Simulation summary

Within r²SCAN+SOC, mobile electrons in rhombohedral GeSb₂Te₄ [R3m] (remark: The undoped crystal's own electrons and holes change the coefficient by 10 μV/K or more up to 10¹⁹ per cm³ at 300 K, up to 10²⁰ at 600 K and up to 10²⁰ at 900 K, and the second set's often at heavier doping and lower temperature too. Those values, of which some even have their sign reversed, hang on the overlap, and on giving electrons and holes the same relaxation time. r2SCAN can close a real gap. HSE06 gives these bands no gap) is found to have a peak thermoelectric power factor per relaxation time at 300 K of 19 ×10¹⁰ W/(m K² s), a peak thermoelectric power factor per relaxation time at 600 K of 48 ×10¹⁰ W/(m K² s) and a peak thermoelectric power factor per relaxation time at 900 K of 72 ×10¹⁰ W/(m K² s).
monoclinic VNi₄Ga [C2/m] was studied in DFT-r2SCAN, where its ε2^inter(3 eV) equals 16 and its ε2^inter(5 eV) equals 6.6.
monoclinic Rb₅KH₆ [C2/m] was studied in r²SCAN+rVV10, where its conduction-band effective mass at 10° from the normal to the (001) plane equals 0.47 m_0, its electron effective mass at 10° from the a axis equals 0.50 m_0 and its electron mass parallel to the b-axis equals 0.52 m_0.
Within DFT-r2SCAN, hexagonal Mg₆Cd₂Ga [P6̄2m] is found to have an electric field gradient Vzz at Cd of 7.20 ×10²¹ V/m², a Cd quadrupolar asymmetry parameter ηQ of 0.00, an electric field gradient Vzz at Ga of 5.25 ×10²¹ V/m², a Ga quadrupolar asymmetry parameter ηQ of 0.00, a magnitude of CQ(Ga) of 21.7 MHz and a highest-frequency Ga NQR line of 10.8 MHz.
rhombohedral YIn₃Te₄ [R3̄m] was studied in r²SCAN+rVV10, where its average interband ε₂ between 800 and 2500 nm equals 13.
ScZrAuZn [P4mm] was studied in DFT-HSE06, where its calculated VBM–CBM gap equals 0.00 eV.
triclinic Cs₂Sn₅Si₃B₁₆N₁₆F₂₄ [P1] was studied in DFT-HSE06, where its calculated minimum direct band gap equals 5.36 eV, its calculated electronic band gap Eg with SOC included equals 5.25 eV, its mass density equals 2.78 g cm⁻³ and its energy relative to competing phases equals 21 meV atom⁻¹.
Within r²SCAN+U, rhombohedral NiRhF₆ [R3̄] is found to have a Curie temperature of 55 K, a mean-field ordering temperature of 72 K, a θCW of 63 K, a bandwidth of spin-wave excitations of 50 meV, a magnon stiffness constant D of 67 meV Å² and an exchange stiffness constant of 0.85 pJ/m.
triclinic C₃H₇SbO₂ [P1̄] was studied in vdW-DF2 (remark: doubtful: it includes the strain energy of another functional's geometry), where its formation enthalpy equals -0.29 eV atom⁻¹.
cubic Al(100) deposited on trigonal La₂O₃(0001), lattice match 2 was studied in r²SCAN+rVV10 with HSE06 band edges (remark: this method failed a lab check: a barrier's change between two metals on one substrate), where its Schottky barrier to the conduction band equals 1.48 eV and its Schottky barrier to the valence band equals 3.79 eV.
Sc4InAl3N8 [R3m] was studied in DFT-HSE06, where its calculated minimum direct energy gap equals 2.273 eV and its harmonic average of the effective mass of holes over crystal directions equals 0.591 m_0.
Within DFT-r2SCAN, orthorhombic La₃NiCu₃ [Imm2] is found to have a nearest-neighbour bond length d(Ni–Cu) of 2.42 Å, a minimum Cu–Cu interatomic distance of 2.57 Å, a nearest-neighbour bond length d(La–Ni) of 2.79 Å and a nearest-neighbour bond length d(La–Cu) of 2.97 Å.